DFT results

Within r2SCAN, CsK(BF<sub>4</sub>)<sub>2</sub> (R-3m) is found to have a mean atoms-in-molecules (AIM) basin volume for Cs of 35.2 Å3, a mean atoms-in-molecules (AIM) basin volume for K of 19.0 Å3, a mean atoms-in-molecules (AIM) basin volume for B of 1.0 Å3 and a mean atoms-in-molecules (AIM) basin volume for F of 15.9 Å3. Within r²SCAN+rVV10, Cs3CdGe2Br9 (P-3m1) is found to have a mean atoms-in-molecules (AIM) basin volume for Cs of 39.0 Å3, a mean atoms-in-molecules (AIM) basin volume for Cd of 16.7 Å3, a mean atoms-in-molecules (AIM) basin volume for Ge of 16.7 Å3 and a mean atoms-in-molecules (AIM) basin volume for Br of 36.9 Å3. AuAlS2 (Cc) was studied in r2SCAN, where its mean atoms-in-molecules (AIM) basin volume for Au equals 24.4 Å3, its mean atoms-in-molecules (AIM) basin volume for Al equals 5.2 Å3 and its mean atoms-in-molecules (AIM) basin volume for S equals 28.8 Å3. Within r2SCAN, La<sub>2</sub>RhGa<sub>7</sub> (P-4m2) is found to have a mean atoms-in-molecules (AIM) basin volume for La of 22.7 Å3, a mean atoms-in-molecules (AIM) basin volume for Rh of 21.9 Å3 and a mean atoms-in-molecules (AIM) basin volume for Ga of 18.5 Å3. Ca<sub>2</sub>NiRhSn<sub>2</sub> (Pmc2<sub>1</sub>) was studied in r2SCAN, where its mean atoms-in-molecules (AIM) basin volume for Ca equals 14.0 Å3, its mean atoms-in-molecules (AIM) basin volume for Ni equals 20.4 Å3, its mean atoms-in-molecules (AIM) basin volume for Rh equals 26.2 Å3 and its mean atoms-in-molecules (AIM) basin volume for Sn equals 26.7 Å3. ye'elimite (Ca4Al6O12(SO4)) (I-43m) was studied in r2SCAN, where its mean atoms-in-molecules (AIM) basin volume for Ca equals 13.2 Å3, its mean atoms-in-molecules (AIM) basin volume for Al equals 3.5 Å3, its mean atoms-in-molecules (AIM) basin volume for S equals 3.3 Å3 and its mean atoms-in-molecules (AIM) basin volume for O equals 18.6 Å3. Within r²SCAN+rVV10, Zn3(AsO4)2·8H2O (C2/m) is found to have a mean atoms-in-molecules (AIM) basin volume for Zn of 8.7 Å3, a mean atoms-in-molecules (AIM) basin volume for H of 1.6 Å3, a mean atoms-in-molecules (AIM) basin volume for As of 7.5 Å3 and a mean atoms-in-molecules (AIM) basin volume for O of 14.7 Å3. Mg<sub>6</sub>PdAu<sub>2</sub> (P-3m1) was studied in r2SCAN, where its mean atoms-in-molecules (AIM) basin volume for Mg equals 7.1 Å3, its mean atoms-in-molecules (AIM) basin volume for Pd equals 29.7 Å3 and its mean atoms-in-molecules (AIM) basin volume for Au equals 45.7 Å3. Within r2SCAN, Nb<sub>3</sub>Fe<sub>5</sub>Co<sub>3</sub>Al (P3m1) is found to have a mean atoms-in-molecules (AIM) basin volume for Nb of 14.6 Å3, a mean atoms-in-molecules (AIM) basin volume for Fe of 12.9 Å3, a mean atoms-in-molecules (AIM) basin volume for Co of 12.9 Å3 and a mean atoms-in-molecules (AIM) basin volume for Al of 10.2 Å3. Within r2SCAN, VSn<sub>2</sub> (Fddd) is found to have a mean atoms-in-molecules (AIM) basin volume for V of 12.8 Å3 and a mean atoms-in-molecules (AIM) basin volume for Sn of 24.7 Å3. Within r2SCAN, Eu<sub>6</sub>IO<sub>12</sub> (R-3) is found to have a mean atoms-in-molecules (AIM) basin volume for Eu of 15.8 Å3, a mean atoms-in-molecules (AIM) basin volume for I of 8.8 Å3 and a mean atoms-in-molecules (AIM) basin volume for O of 14.6 Å3. Within r²SCAN+U, Ba<sub>3</sub>Mn<sub>2</sub>ScO<sub>9</sub> (P-3m1) is found to have a mean atoms-in-molecules (AIM) basin volume for Ba of 20.3 Å3, a mean atoms-in-molecules (AIM) basin volume for Mn of 6.8 Å3, a mean atoms-in-molecules (AIM) basin volume for Sc of 8.3 Å3 and a mean atoms-in-molecules (AIM) basin volume for O of 12.1 Å3. Within r²SCAN+rVV10, PbSnTe<sub>2</sub> (R3m) is found to have a mean atoms-in-molecules (AIM) basin volume for Pb of 31.0 Å3, a mean atoms-in-molecules (AIM) basin volume for Sn of 25.9 Å3 and a mean atoms-in-molecules (AIM) basin volume for Te of 39.9 Å3. Within r2SCAN, Sr<sub>5</sub>ZrTi<sub>4</sub>O<sub>15</sub> (P4/mmm) is found to have a mean atoms-in-molecules (AIM) basin volume for Sr of 16.0 Å3, a mean atoms-in-molecules (AIM) basin volume for Zr of 9.2 Å3, a mean atoms-in-molecules (AIM) basin volume for Ti of 6.8 Å3 and a mean atoms-in-molecules (AIM) basin volume for O of 13.0 Å3. Within r²SCAN+U+rVV10, TlCdMnCl5 (C2/c) is found to have a mean atoms-in-molecules (AIM) basin volume for Tl of 31.5 Å3, a mean atoms-in-molecules (AIM) basin volume for Cd of 16.0 Å3, a mean atoms-in-molecules (AIM) basin volume for Mn of 14.2 Å3 and a mean atoms-in-molecules (AIM) basin volume for Cl of 31.7 Å3. HfZrSbP (P-3m1) was studied in r2SCAN, where its mean atoms-in-molecules (AIM) basin volume for Hf equals 14.4 Å3, its mean atoms-in-molecules (AIM) basin volume for Zr equals 14.7 Å3, its mean atoms-in-molecules (AIM) basin volume for Sb equals 31.0 Å3 and its mean atoms-in-molecules (AIM) basin volume for P equals 23.6 Å3. Ti3Mn2Pd (P4/mmm) was studied in r2SCAN, where its mean atoms-in-molecules (AIM) basin volume for Ti equals 10.0 Å3, its mean atoms-in-molecules (AIM) basin volume for Mn equals 16.4 Å3 and its mean atoms-in-molecules (AIM) basin volume for Pd equals 20.1 Å3. Within r²SCAN+rVV10, RaAg<sub>2</sub>SnS<sub>4</sub> (I222) is found to have a mean atoms-in-molecules (AIM) basin volume for Ag of 22.1 Å3, a mean atoms-in-molecules (AIM) basin volume for Ra of 30.1 Å3, a mean atoms-in-molecules (AIM) basin volume for Sn of 17.4 Å3 and a mean atoms-in-molecules (AIM) basin volume for S of 28.4 Å3. Within r²SCAN+rVV10, Ba2TiS4 (I4/mmm) is found to have a mean atoms-in-molecules (AIM) basin volume for Ba of 26.3 Å3, a mean atoms-in-molecules (AIM) basin volume for Ti of 8.7 Å3 and a mean atoms-in-molecules (AIM) basin volume for S of 28.8 Å3. Y<sub>5</sub>Zr<sub>3</sub> (Cmmm) was studied in r2SCAN, where its mean atoms-in-molecules (AIM) basin volume for Y equals 22.8 Å3 and its mean atoms-in-molecules (AIM) basin volume for Zr equals 38.1 Å3. LiSr2InGe2 (Pnma) was studied in r2SCAN, where its mean atoms-in-molecules (AIM) basin volume for Li equals 4.2 Å3, its mean atoms-in-molecules (AIM) basin volume for Sr equals 20.4 Å3, its mean atoms-in-molecules (AIM) basin volume for In equals 28.6 Å3 and its mean atoms-in-molecules (AIM) basin volume for Ge equals 39.0 Å3. Within r2SCAN, HfRhAuZn (I-4m2) is found to have a mean atoms-in-molecules (AIM) basin volume for Hf of 12.7 Å3, a mean atoms-in-molecules (AIM) basin volume for Rh of 18.4 Å3, a mean atoms-in-molecules (AIM) basin volume for Au of 20.4 Å3 and a mean atoms-in-molecules (AIM) basin volume for Zn of 12.7 Å3. Tl6PbCl8 (R-3) was studied in r²SCAN+rVV10, where its mean atoms-in-molecules (AIM) basin volume for Tl equals 30.8 Å3, its mean atoms-in-molecules (AIM) basin volume for Pb equals 22.7 Å3 and its mean atoms-in-molecules (AIM) basin volume for Cl equals 31.1 Å3. Within r2SCAN, Pb<sub>2</sub>GaAlS<sub>5</sub> (Cmc2<sub>1</sub>) is found to have a mean atoms-in-molecules (AIM) basin volume for Pb of 24.3 Å3, a mean atoms-in-molecules (AIM) basin volume for Ga of 12.2 Å3, a mean atoms-in-molecules (AIM) basin volume for Al of 5.1 Å3 and a mean atoms-in-molecules (AIM) basin volume for S of 27.3 Å3.